Simulation summary

1. Bi2Cu2ScO4Te2 (I4/mmm): r²SCAN+rVV10 number of 3d electrons per scandium atom in filled states 1.1, band center ε_3d − EF of occupied Sc states -4.62 eV, number of 2p electrons per oxygen atom in filled states 5.0, band center ε_2p − EF of occupied O states -4.38 eV, number of 5s electrons per tellurium atom in filled states 1.8, band center ε_5s − EF of occupied Te states -11.78 eV
2. UPtGa (P-62m): r²SCAN number of 6d electrons per uranium atom in filled states 2.7, band center ε_6d − EF of occupied U states -3.21 eV, number of 5f electrons per uranium atom in filled states 3.0, band center ε_5f − EF of occupied U states -0.74 eV, number of 5d electrons per platinum atom in filled states 8.7, band center ε_5d − EF of occupied Pt states -4.23 eV
3. NiAs-type RhBi (P6_3/mmc): r²SCAN number of 4d electrons per rhodium atom in filled states 8.5, band center ε_4d − EF of occupied Rh states -2.44 eV, number of 6s electrons per bismuth atom in filled states 1.7, band center ε_6s − EF of occupied Bi states -11.50 eV, number of 6p electrons per bismuth atom in filled states 3.1, band center ε_6p − EF of occupied Bi states -3.68 eV
4. Ni3GaSn5 (C2/m): r²SCAN number of 3d electrons per nickel atom in filled states 8.9, band center ε_3d − EF of occupied Ni states -2.56 eV, number of 4s electrons per gallium atom in filled states 1.5, band center ε_4s − EF of occupied Ga states -5.85 eV, number of 4p electrons per gallium atom in filled states 2.0, band center ε_4p − EF of occupied Ga states -3.33 eV